monoclinic Ba2 La1 Se4 Sr1 (P2/m)
functional: r2SCAN+rVV10
ωp: 3.02 eV
RMS Fermi velocity: 6.39 ×10⁵ m/s
interconnect figure of merit ρλ: 34.7 ×10⁻¹⁶ Ω m²
lowest Drude plasma frequency: 2.81 eV
max. plasma freq.: 3.12 eV
product of bulk resistivity and mean free path (ρ0λ) along the optimal axis: 32.3 ×10⁻¹⁶ Ω m²

tetragonal Al2 Pt2 Zn1 (P4/mbm)
functional: r2SCAN
ωp: 5.74 eV
RMS Fermi velocity: 9.05 ×10⁵ m/s
interconnect figure of merit ρλ: 14.8 ×10⁻¹⁶ Ω m²
lowest Drude plasma frequency: 5.07 eV
max. plasma freq.: 6.04 eV
product of bulk resistivity and mean free path (ρ0λ) along the optimal axis: 14.3 ×10⁻¹⁶ Ω m²

cubic ordered Nb3In0.5Al0.5 (Pm-3)
functional: r2SCAN
ωp: 4.00 eV
RMS Fermi velocity: 2.87 ×10⁵ m/s
interconnect figure of merit ρλ: 9.65 ×10⁻¹⁶ Ω m²

orthorhombic Pd2 Pt3 Zn3 (Immm)
functional: r2SCAN
ωp: 4.41 eV
RMS Fermi velocity: 5.34 ×10⁵ m/s
interconnect figure of merit ρλ: 15.6 ×10⁻¹⁶ Ω m²
lowest Drude plasma frequency: 3.77 eV
max. plasma freq.: 5.15 eV
product of bulk resistivity and mean free path (ρ0λ) along the optimal axis: 13.2 ×10⁻¹⁶ Ω m²

monoclinic Cu1 Ge1 Se3 (C2/m)
functional: r2SCAN+rVV10
ωp: 2.28 eV
RMS Fermi velocity: 3.29 ×10⁵ m/s
interconnect figure of merit ρλ: 33.3 ×10⁻¹⁶ Ω m²
lowest Drude plasma frequency: 0.95 eV
max. plasma freq.: 2.88 eV
product of bulk resistivity and mean free path (ρ0λ) along the optimal axis: 23.7 ×10⁻¹⁶ Ω m²

rhombohedral Ba8 Rh3 S1 (R-3m)
functional: r2SCAN+rVV10
ωp: 1.69 eV
RMS Fermi velocity: 3.05 ×10⁵ m/s
interconnect figure of merit ρλ: 55.0 ×10⁻¹⁶ Ω m²
lowest Drude plasma frequency: 1.52 eV
max. plasma freq.: 1.78 eV
product of bulk resistivity and mean free path (ρ0λ) along the optimal axis: 52.9 ×10⁻¹⁶ Ω m²

tetragonal ordered YIn0.8Ga0.2 (P4/mmm)
functional: r2SCAN
ωp: 3.44 eV
RMS Fermi velocity: 5.14 ×10⁵ m/s
interconnect figure of merit ρλ: 25.8 ×10⁻¹⁶ Ω m²
lowest Drude plasma frequency: 2.71 eV
max. plasma freq.: 3.75 eV
product of bulk resistivity and mean free path (ρ0λ) along the optimal axis: 22.0 ×10⁻¹⁶ Ω m²

monoclinic Ba4 O12 Pt3 Y1 (C2/m)
functional: r2SCAN
ωp: 0.79 eV
RMS Fermi velocity: 1.01 ×10⁵ m/s
interconnect figure of merit ρλ: 88.2 ×10⁻¹⁶ Ω m²
lowest Drude plasma frequency: 0.56 eV
max. plasma freq.: 1.11 eV
product of bulk resistivity and mean free path (ρ0λ) along the optimal axis: 49.1 ×10⁻¹⁶ Ω m²

tetragonal Co2 Hf1 Si2 (I4/mmm)
functional: r2SCAN
ωp: 4.50 eV
RMS Fermi velocity: 5.05 ×10⁵ m/s
interconnect figure of merit ρλ: 12.8 ×10⁻¹⁶ Ω m²
lowest Drude plasma frequency: 3.78 eV
max. plasma freq.: 5.68 eV
product of bulk resistivity and mean free path (ρ0λ) along the optimal axis: 8.50 ×10⁻¹⁶ Ω m²

MgHg2 (I4/mmm)
functional: r2SCAN
ωp: 6.91 eV
RMS Fermi velocity: 12.3 ×10⁵ m/s
interconnect figure of merit ρλ: 13.2 ×10⁻¹⁶ Ω m²
lowest Drude plasma frequency: 5.97 eV
max. plasma freq.: 7.33 eV
product of bulk resistivity and mean free path (ρ0λ) along the optimal axis: 11.8 ×10⁻¹⁶ Ω m²

InTi4N2S (P-6m2)
functional: r2SCAN
ωp: 3.67 eV
RMS Fermi velocity: 3.61 ×10⁵ m/s
interconnect figure of merit ρλ: 14.2 ×10⁻¹⁶ Ω m²
lowest Drude plasma frequency: 2.90 eV
max. plasma freq.: 4.00 eV
product of bulk resistivity and mean free path (ρ0λ) along the optimal axis: 11.9 ×10⁻¹⁶ Ω m²

NbNiRuIr (Pmmm)
functional: r2SCAN
ωp: 5.42 eV
RMS Fermi velocity: 5.28 ×10⁵ m/s
interconnect figure of merit ρλ: 9.65 ×10⁻¹⁶ Ω m²
lowest Drude plasma frequency: 4.71 eV
max. plasma freq.: 6.08 eV
product of bulk resistivity and mean free path (ρ0λ) along the optimal axis: 7.74 ×10⁻¹⁶ Ω m²